Al3Cu4 [I4/mmm]
functional: PBEsol
unit-cell volume: 178.5 Å³
number of formula units Z: 2
volume per atom: 12.75 Å³

K2InGaTe4 [I-4]
functional: PBEsol+D3(BJ)
remark: doubtful: it relaxed to a cell whose proportions differ from the given one's by over 8%
unit-cell volume: 546.7 Å³
number of formula units Z: 2

Tl(BF4)F [P-1]
functional: r²SCAN
unit-cell volume: 215.5 Å³
number of formula units Z: 2
volume per atom: 15.39 Å³

Sr2Ca3Pb3 [P6_3/mcm]
functional: r²SCAN
unit-cell volume (Z = 2): 578.7 Å³

TaNbMoAu [F-43m]
functional: PBEsol
unit-cell volume (Z = 4): 270.1 Å³
volume per atom: 16.88 Å³

BaMgSn [P4/nmm]
functional: r²SCAN
unit-cell volume: 199.6 Å³
number of formula units Z: 2
volume per atom: 33.26 Å³

AuCu2GaTe4 [Amm2]
functional: PBEsol
unit-cell volume: 426.3 Å³
number of atoms in the cell: 16

Sc2GaAl2N5 [R3m]
functional: r²SCAN
unit-cell volume (hexagonal axes): 291.9 Å³
number of formula units Z: 3
volume per atom: 9.731 Å³

FrZnI3 [P6_3/mmc]
functional: PBEsol
unit-cell volume: 387.3 Å³
number of formula units Z: 2

La2Ga2In2O [I4/mmm]
functional: PBEsol
unit-cell volume: 331.2 Å³
number of atoms in the cell: 14

YbIn2S4 [Cccm]
functional: r²SCAN
unit-cell volume: 668.6 Å³
number of formula units Z: 4
volume per atom: 23.88 Å³

ScZn2Al [P4/mmm]
functional: OFR2
unit-cell volume: 65.01 Å³
number of formula units Z: 1
volume per atom: 16.25 Å³

ordered Sb2S1.5Te1.5 [Cm]
functional: PBEsol
unit-cell volume (20 atoms): 556.2 Å³

BaMnTaO5 [C2/m]
functional: r²SCAN+U
unit-cell volume (Z = 8): 853.1 Å³

WMo2Si6 [C222]
functional: PBEsol
unit-cell volume: 238.5 Å³
number of formula units Z: 2

CrSb2 [C2/c]
functional: r²SCAN
unit-cell volume (Z = 4): 305.9 Å³
volume per atom: 25.49 Å³

strontianite (SrCO3)
functional: r²SCANh
unit-cell volume (Z = 4): 257.2 Å³

Cd5S4Se [Imm2]
functional: PET-MAD-S 1.6 (machine-learned potential)
unit-cell volume: 520.2 Å³
number of formula units Z: 2
volume per atom: 26.01 Å³

InAl5As3P3 [P3m1]
functional: r²SCAN-L
unit-cell volume: 268.8 Å³
number of atoms in the cell: 12

Ti3Cu4Si2 [P-62m]
functional: r²SCAN
unit-cell volume: 121.5 Å³
number of atoms in the cell: 9

Ni(OH)3 [P1]
functional: r²SCAN+U+rVV10
unit-cell volume: 93.52 Å³
number of atoms in the cell: 14

GeSn2N4 [P2_1/m]
functional: PET-OMat-S (machine-learned potential)
unit-cell volume: 218.8 Å³
number of formula units Z: 2
volume per atom: 15.63 Å³

MoRhPt2Al4 [P4mm]
functional: r²SCAN+SOC
unit-cell volume (Z = 1): 113.7 Å³

Ti2PdSi2 [P4/mbm]
functional: PBEsol
unit-cell volume (10 atoms): 144.8 Å³

CrAlH6 [R-3]
functional: PBEsol+U
unit-cell volume (hexagonal axes): 191.4 Å³
number of formula units Z: 3

Na2RuZnC6N6 [Fm-3m]
functional: PBEsol
unit-cell volume (64 atoms): 1168 Å³
volume per atom: 18.24 Å³

Ni2(SO4)3 [C2/c]
functional: r²SCAN+U
unit-cell volume: 803.8 Å³
number of formula units Z: 4

V9Ag3O16 [P-4m2]
functional: PBE+U
unit-cell volume (28 atoms): 339.1 Å³
volume per atom: 12.11 Å³

Cd2Fe2O7 [Fd-3m]
functional: r²SCAN+U
unit-cell volume: 953.0 Å³
number of formula units Z: 8

K2CoNiO4 [P-3m1]
functional: SevenNet-0 (machine-learned potential)
unit-cell volume (Z = 1): 99.38 Å³

VCr3 [Fm-3m]
functional: r²SCAN+rVV10
unit-cell volume: 185.2 Å³
number of atoms in the cell: 16
volume per atom: 11.58 Å³

KBeAlH6 [P312]
functional: r²SCAN
unit-cell volume: 95.58 Å³
number of atoms in the cell: 9